Calculated properties

WRh3Pt [P-1] was studied in r2SCAN, where its ε1 at 633 nm equals -11 and its imaginary part of the relative permittivity at 633 nm equals 43.
Within vdW-DF3-opt2, Bi2Se3 [P321] is found to have a net magnetization of 0.0 μB per atom.